Crystal, Space group, System, Method, Remark, Result
LuTe2, "P-3m1, trigonal", -, r2SCAN+D4, -, net magnetization 0.00 μB per atom
CuGeAsTe, "Pmn21, orthorhombic", temperature: 300, r2SCAN, "without scattering by electrons; metallic, and in good metals electrons carry most of the heat; the lattice part leaves out scattering by electrons, so may be too high", "lattice contribution to the thermal conductivity at 300 K, maximized over direction (Boltzmann equation, r2SCAN functional) 10.86 W m⁻¹ K⁻¹; average lattice thermal conductivity κL at 300 K without isotope scattering (Boltzmann transport equation, r2SCAN) 10.35 W m⁻¹ K⁻¹; a-axis lattice thermal conductivity at 300 K (r2SCAN, phonon BTE) 10.86 W m⁻¹ K⁻¹; κL along b at 300 K (r2SCAN, phonon BTE) 10.39 W m⁻¹ K⁻¹; phonon thermal conductivity along the c axis at 300 K from r2SCAN Boltzmann transport calculations 9.11 W m⁻¹ K⁻¹"
Bi6Al5IrTe6O36, "P321, trigonal", -, evGW0, -, calculated energy gap 3.50 eV
CaY3Ag4, P4/mmm, -, r2SCAN, -, resistivity–mean free path product along the worst axis 12.8 ×10⁻¹⁶ Ω m²
La6IrAg2, "P21/c, monoclinic", -, r2SCAN, -, D(EF) 1.05 per eV per atom
Hf2MoAu, "P4/mmm, tetragonal", -, r2SCAN, -, elastic stiffness constant C11 252 GPa; elastic stiffness constant C12 131 GPa; elastic stiffness constant C13 118 GPa; elastic stiffness constant C33 212 GPa; elastic stiffness constant C44 52.5 GPa; elastic stiffness constant C66 45.3 GPa
Mg3Ag2Al7, "R-3m, rhombohedral", -, r2SCAN, -, formation energy per atom 0.00 eV per atom
LaCu2GaAl, I-4m2, -, r2SCAN, -, La 5d orbital occupancy per atom 2.2; occupied La 5d band center relative to the Fermi level -2.17 eV; La 4f orbital occupancy per atom 0.2; occupied La 4f band center relative to the Fermi level -1.64 eV; Cu 3d orbital occupancy per atom 9.7; occupied Cu 3d band center relative to the Fermi level -3.29 eV
SrMnGa, P4/nmm, -, SevenNet-0 (machine-learned potential), -, elastic stiffness c44 15.47 GPa; isotropic Poisson ratio (VRH) 0.329; vL (polycrystal) 3.154 km s⁻¹; polycrystalline transverse sound velocity 1.591 km s⁻¹; θD from elastic constants 181.6 K
CaTiRuO6, "P-3, trigonal", -, r2SCAN, -, "plasma energy 0.62 eV; RMS Fermi velocity 0.63 ×10⁵ m/s; resistivity–mean free path product (ρλ) 88.0 ×10⁻¹⁶ Ω m²; ωp,min 0.60 eV; maximum Drude plasma frequency 0.63 eV; ρ × λ (best axis) 83.5 ×10⁻¹⁶ Ω m²"
Sc6Ga5Sb, "Cmmm, orthorhombic", -, r2SCAN, -, density of states at the Fermi energy including spin-orbit interaction 0.65 per eV per atom
PbB5O7F3, Cmc21, at 300 K, r2SCAN, -, frequency at which the normalised accumulated lattice thermal conductivity reaches 90% 599 cm⁻¹